DFT results

crystal, symmetry, case, functional, result
HfTiCu3, P4mm, 1 + 1 superlattice, DFT (r2SCAN), DOS near E_F (about ±0.4 eV) 0.414 states/eV per atom; spin polarization near the Fermi level 2.34 %; max. atomic spin moment m_s 0.341 Bohr magnetons
hexagonal Ni₂Si₃, "P6₃/mmc, No. 194", -, BLYP, DOS near E_F (about ±0.4 eV) 0.273 states/eV per atom